Computed values

Re4OsC in Pmm2, #25 by DFT-r2SCAN -> formation energy -0.06 eV per atom
CaV2O5 in Pmmn, #59 by BEEF-vdW (remark: not the ground state; doubtful: it includes the strain energy of another functional's geometry) -> formation energy -2.68 eV per atom
NbMnPt2 in I4/mmm, #139 by AM05 (remark: not the ground state; doubtful: it includes the strain energy of another functional's geometry) -> formation energy -0.52 eV per atom
Sr2VF7 in P2_1/c, #14 by r2SCAN+U -> formation energy -3.86 eV per atom